First-principles data

ordered BaSrHf0.5Ti0.5S4 (Amm2, orthorhombic); HSE06; unit cell volume: 710.8 Å³; number of atoms in the cell: 28